With r2SCAN+rVV10, we obtain for Y$_{4}$Sb$_{3}$Te [Pmmm, orthorhombic] a unscreened plasma energy of free electrons of 3.55 eV, a lowest plasmon of 0.94 eV, a width of clear window above plasmon of 0.00 eV, a sunlight absorbed by an opaque piece of 63 %, a daylight through a 10 nm film of 39 % and a width of hyperbolic range of 0.00 eV. With DFT-r2SCAN, we obtain for Mg$_{5}$NiAg$_{2}$ [Pbam, orthorhombic] a unscreened plasma energy of free electrons of 6.32 eV, a least unscreened plasma energy over polarisations of 6.11 eV, a lowest plasmon of 9.86 eV, a plasmonic quality −ε1/ε2 at 633 nm of 1.1, a sunlight absorbed by an opaque piece of 23 % and a daylight through a 10 nm film of 24 %. Calculations on Mg$_{8}$RuPd$_{2}$ [Immm, orthorhombic] with DFT-r2SCAN yield a unscreened plasma energy of free electrons of 4.71 eV, a least unscreened plasma energy over polarisations of 3.70 eV, a lowest plasmon of 12.38 eV, a plasmonic quality −ε1/ε2 at 633 nm of 0.28, a sunlight absorbed by an opaque piece of 35 % and a daylight through a 10 nm film of 23 %. With DFT-r2SCAN, we obtain for Sc2Nb2C3 [C2/m] a unscreened plasma energy of free electrons of 3.68 eV, a least unscreened plasma energy over polarisations of 2.73 eV, a lowest plasmon of 17.04 eV, a sunlight absorbed by an opaque piece of 52 %, a daylight through a 10 nm film of 38 % and a width of hyperbolic range of 0.00 eV. With DFT-r2SCAN, we obtain for BaPdInGa [R3m] a unscreened plasma energy of free electrons of 4.37 eV, a least unscreened plasma energy over polarisations of 3.10 eV, a lowest plasmon of 2.51 eV, a width of clear window above plasmon of 0.00 eV, a plasmonic quality −ε1/ε2 at 633 nm of 0.73 and a sunlight absorbed by an opaque piece of 44 %. Calculations on YPdIn4 [Cmcm] with DFT-r2SCAN yield a unscreened plasma energy of free electrons of 4.13 eV, a least unscreened plasma energy over polarisations of 3.17 eV, a lowest plasmon of 11.94 eV, a plasmonic quality −ε1/ε2 at 633 nm of 0.24, a sunlight absorbed by an opaque piece of 34 % and a daylight through a 10 nm film of 16 %. With DFT-r2SCAN, we obtain for Hf$_{4}$SnC$_{2}$Bi [P-6m2, hexagonal] a unscreened plasma energy of free electrons of 5.44 eV, a least unscreened plasma energy over polarisations of 2.53 eV, a lowest plasmon of 18.47 eV, a plasmonic quality −ε1/ε2 at 633 nm of 0.09, a sunlight absorbed by an opaque piece of 41 % and a daylight through a 10 nm film of 31 %. Calculations on Y$_{2}$RhIrB$_{2}$N$_{2}$ [P-4m2, tetragonal] with DFT-r2SCAN yield a unscreened plasma energy of free electrons of 3.16 eV, a least unscreened plasma energy over polarisations of 3.04 eV, a lowest plasmon of 12.54 eV, a sunlight absorbed by an opaque piece of 54 %, a daylight through a 10 nm film of 41 % and a width of hyperbolic range of 0.00 eV. With DFT-r2SCAN, we obtain for LaPd$_{7}$Bi$_{2}$ [I4/mmm, tetragonal] a unscreened plasma energy of free electrons of 3.67 eV, a least unscreened plasma energy over polarisations of 3.49 eV, a lowest plasmon of 10.05 eV, a sunlight absorbed by an opaque piece of 44 %, a daylight through a 10 nm film of 23 % and a width of hyperbolic range of 0.00 eV. With DFT-r2SCAN, we obtain for La4Pd3Zn [Pmm2] a unscreened plasma energy of free electrons of 3.32 eV, a least unscreened plasma energy over polarisations of 2.62 eV, a lowest plasmon of 11.06 eV, a plasmonic quality −ε1/ε2 at 633 nm of 0.24, a sunlight absorbed by an opaque piece of 42 % and a daylight through a 10 nm film of 35 %. Calculations on L12 trititanium aluminide [Pm-3m, cubic] with DFT-r2SCAN yield a unscreened plasma energy of free electrons of 2.79 eV, a lowest plasmon of 16.59 eV, a plasmonic quality −ε1/ε2 at 633 nm of 0.01, a sunlight absorbed by an opaque piece of 39 %, a daylight through a 10 nm film of 19 % and a mean interband ε2 from 800 to 2500 nm of 48. With DFT-r2SCAN, we obtain for Pd$_{4}$SnSb$_{3}$ [Imm2, orthorhombic] a unscreened plasma energy of free electrons of 5.85 eV, a least unscreened plasma energy over polarisations of 5.39 eV, a lowest plasmon of 15.40 eV, a plasmonic quality −ε1/ε2 at 633 nm of 0.81, a sunlight absorbed by an opaque piece of 30 % and a daylight through a 10 nm film of 29 %. Calculations on Y$_{2}$ZnIn$_{3}$ [Fmmm, orthorhombic] with DFT-r2SCAN yield a unscreened plasma energy of free electrons of 4.09 eV, a least unscreened plasma energy over polarisations of 3.94 eV, a lowest plasmon of 12.66 eV, a sunlight absorbed by an opaque piece of 45 %, a daylight through a 10 nm film of 19 % and a width of hyperbolic range of 0.00 eV. Calculations on CaIn$_{6}$Bi$_{2}$ [C2/m, monoclinic] with r2SCAN+rVV10 yield a unscreened plasma energy of free electrons of 4.88 eV, a least unscreened plasma energy over polarisations of 4.58 eV, a lowest plasmon of 11.49 eV, a plasmonic quality −ε1/ε2 at 633 nm of 0.71, a sunlight absorbed by an opaque piece of 24 % and a daylight through a 10 nm film of 16 %. With DFT-r2SCAN, we obtain for Na$_{2}$Au [I4/mcm, tetragonal] a unscreened plasma energy of free electrons of 5.92 eV, a least unscreened plasma energy over polarisations of 4.35 eV, a lowest plasmon of 7.38 eV, a plasmonic quality −ε1/ε2 at 633 nm of 3.3, a sunlight absorbed by an opaque piece of 24 % and a daylight through a 10 nm film of 65 %. Calculations on Sc$_{4}$Rh$_{2}$PdGa [R-3m, rhombohedral] with DFT-r2SCAN yield a unscreened plasma energy of free electrons of 4.88 eV, a least unscreened plasma energy over polarisations of 4.65 eV, a lowest plasmon of 13.00 eV, a plasmonic quality −ε1/ε2 at 633 nm of 0.30, a sunlight absorbed by an opaque piece of 41 % and a daylight through a 10 nm film of 50 %. With DFT-r2SCAN, we obtain for Zr$_{2}$Pd$_{2}$Al [C2/c, monoclinic] a unscreened plasma energy of free electrons of 2.40 eV, a least unscreened plasma energy over polarisations of 2.18 eV, a lowest plasmon of 14.34 eV, a plasmonic quality −ε1/ε2 at 633 nm of 0.32, a sunlight absorbed by an opaque piece of 41 % and a daylight through a 10 nm film of 30 %. With DFT-r2SCAN, we obtain for LaCu4Au8 [I4/mmm] a unscreened plasma energy of free electrons of 4.72 eV, a least unscreened plasma energy over polarisations of 3.98 eV, a plasmonic quality −ε1/ε2 at 633 nm of 0.82, a sunlight absorbed by an opaque piece of 31 %, a daylight through a 10 nm film of 33 % and a width of hyperbolic range of 0.00 eV. Calculations on Y$_{4}$AlSe$_{3}$ [Cmmm, orthorhombic] with r2SCAN+rVV10 yield a unscreened plasma energy of free electrons of 3.57 eV, a least unscreened plasma energy over polarisations of 3.32 eV, a lowest plasmon of 12.17 eV, a plasmonic quality −ε1/ε2 at 633 nm of 0.01, a sunlight absorbed by an opaque piece of 54 % and a daylight through a 10 nm film of 46 %. With DFT-r2SCAN, we obtain for Pt$_{3}$Bi$_{2}$Sb [Cmcm, orthorhombic] a unscreened plasma energy of free electrons of 5.74 eV, a least unscreened plasma energy over polarisations of 5.61 eV, a lowest plasmon of 13.58 eV, a plasmonic quality −ε1/ε2 at 633 nm of 0.95, a sunlight absorbed by an opaque piece of 28 % and a daylight through a 10 nm film of 25 %. Calculations on V$_{2}$MnRh [P4/mmm, tetragonal] with DFT-r2SCAN yield a unscreened plasma energy of free electrons of 4.99 eV, a least unscreened plasma energy over polarisations of 4.83 eV, a lowest plasmon of 10.56 eV, a plasmonic quality −ε1/ε2 at 633 nm of 0.05, a sunlight absorbed by an opaque piece of 38 % and a daylight through a 10 nm film of 20 %. Calculations on PdAu$_{2}$Ga$_{8}$ [C2/m, monoclinic] with DFT-r2SCAN yield a unscreened plasma energy of free electrons of 6.83 eV, a least unscreened plasma energy over polarisations of 6.12 eV, a lowest plasmon of 14.11 eV, a plasmonic quality −ε1/ε2 at 633 nm of 0.99, a sunlight absorbed by an opaque piece of 22 % and a daylight through a 10 nm film of 16 %. With DFT-r2SCAN, we obtain for MgInSn6 [P4/mmm] a unscreened plasma energy of free electrons of 7.81 eV, a least unscreened plasma energy over polarisations of 7.69 eV, a lowest plasmon of 12.95 eV, a plasmonic quality −ε1/ε2 at 633 nm of 1.6, a sunlight absorbed by an opaque piece of 13 % and a daylight through a 10 nm film of 11 %. Calculations on La$_{2}$Pt$_{2}$Zn [P4/mbm, tetragonal] with DFT-r2SCAN yield a unscreened plasma energy of free electrons of 3.94 eV, a least unscreened plasma energy over polarisations of 3.87 eV, a lowest plasmon of 11.66 eV, a plasmonic quality −ε1/ε2 at 633 nm of 0.26, a sunlight absorbed by an opaque piece of 43 % and a daylight through a 10 nm film of 35 %. With DFT-r2SCAN, we obtain for Ca$_{3}$Mg$_{2}$In [P4/mmm, tetragonal] a unscreened plasma energy of free electrons of 5.00 eV, a least unscreened plasma energy over polarisations of 4.46 eV, a lowest plasmon of 10.01 eV, a plasmonic quality −ε1/ε2 at 633 nm of 0.55, a sunlight absorbed by an opaque piece of 32 % and a daylight through a 10 nm film of 37 %. Calculations on YPd$_{2}$Zn$_{9}$ [I4$_{1}$/amd, tetragonal] with DFT-r2SCAN yield a unscreened plasma energy of free electrons of 3.64 eV, a least unscreened plasma energy over polarisations of 3.41 eV, a lowest plasmon of 12.45 eV, a plasmonic quality −ε1/ε2 at 633 nm of 0.48, a sunlight absorbed by an opaque piece of 32 % and a daylight through a 10 nm film of 26 %. With r2SCAN+rVV10, we obtain for La$_{5}$BiSe$_{4}$ [Immm, orthorhombic] a unscreened plasma energy of free electrons of 4.20 eV, a least unscreened plasma energy over polarisations of 3.38 eV, a lowest plasmon of 11.02 eV, a sunlight absorbed by an opaque piece of 54 %, a daylight through a 10 nm film of 62 % and a width of hyperbolic range of 0.00 eV. Calculations on YNi$_{5}$Al$_{7}$ [Imm2, orthorhombic] with DFT-r2SCAN yield a unscreened plasma energy of free electrons of 2.72 eV, a least unscreened plasma energy over polarisations of 2.16 eV, a lowest plasmon of 17.13 eV, a plasmonic quality −ε1/ε2 at 633 nm of 0.06, a sunlight absorbed by an opaque piece of 41 % and a daylight through a 10 nm film of 28 %. With DFT-r2SCAN, we obtain for La$_{5}$Cu$_{4}$Zn [P4/mmm, tetragonal] a unscreened plasma energy of free electrons of 4.74 eV, a least unscreened plasma energy over polarisations of 4.32 eV, a lowest plasmon of 11.45 eV, a plasmonic quality −ε1/ε2 at 633 nm of 0.13, a sunlight absorbed by an opaque piece of 40 % and a daylight through a 10 nm film of 27 %. Calculations on Cu$_{3}$Ag [P4/nmm, tetragonal] with DFT-r2SCAN yield a unscreened plasma energy of free electrons of 8.80 eV, a least unscreened plasma energy over polarisations of 8.43 eV, a plasmonic quality −ε1/ε2 at 633 nm of 1.8, a sunlight absorbed by an opaque piece of 17 %, a daylight through a 10 nm film of 41 % and a width of hyperbolic range of 0.00 eV. With r2SCAN+rVV10, we obtain for CuAuTe [C2/m, monoclinic] a unscreened plasma energy of free electrons of 3.07 eV, a least unscreened plasma energy over polarisations of 2.10 eV, a lowest plasmon of 13.85 eV, a sunlight absorbed by an opaque piece of 54 %, a daylight through a 10 nm film of 27 % and a width of hyperbolic range of 0.00 eV. Calculations on Zr$_{5}$Ga$_{2}$Sb$_{2}$ [Cmce, orthorhombic] with DFT-r2SCAN yield a unscreened plasma energy of free electrons of 2.31 eV, a least unscreened plasma energy over polarisations of 2.19 eV, a lowest plasmon of 16.60 eV, a sunlight absorbed by an opaque piece of 50 %, a daylight through a 10 nm film of 30 % and a width of hyperbolic range of 0.00 eV.